compound, space group, theory, result
C13H9IN2O2, "P-1, #2", r2SCAN+rVV10, computed smallest direct gap 2.03 eV; computed E_gap with SO coupling 1.96 eV
V2MoSn, "P4/mmm, #123", r2SCAN, formation enthalpy -0.04 eV per atom